Computed values

* intermetallic CoZn₃(101̄0) surface (#194): DFT (r2SCAN) surface energy 1.09 J/m²